Pb$_2$GeS$_4$ (space group P2$_1$/c) by DFT (r2SCAN) => calculated VBM–CBM gap 2.35 eV; vs expt.: band gap 2.29 eV (α, monoclinic)
silicon dioxide (space group Ibam) by DFT (PBEsol) => calculated VBM–CBM gap 5.58 eV; vs expt.: SiO2 (phase not stated): band gap 9.0 eV (indirect)
Ag$_3$Cu$_2$NiSn$_2$ (space group R3m), at 8 GPa by DFT (PBEsol) => calculated VBM–CBM gap 0.00 eV
Pu(IO$_3$)$_4$ (space group P4$_2$/n) by hybrid DFT (HSE06) => calculated VBM–CBM gap 3.26 eV
Ni2In-type strontium difluoride (space group P6$_3$/mmc), at 12 GPa by B3LYP => calculated VBM–CBM gap 9.18 eV
CsCeCu$_2$As$_2$ (space group P$\bar{3}$m1) by hybrid DFT (HSE06) => calculated VBM–CBM gap 0.00 eV
K$_2$SrBr$_4$ (space group Pbam) by hybrid DFT (HSE06) => calculated VBM–CBM gap 5.57 eV
NbHf2Se2Te4 (space group P3m1), on the lattice of NbMo2Se2Te4 by hybrid DFT (HSE06) => calculated VBM–CBM gap 0.00 eV